DFT results

When orthorhombic B2NP in No. 38 is calculated with PET-MAD-S 1.6+D3(BJ) (machine-learned potential), the volume per atom is 10.5 A^3/atom.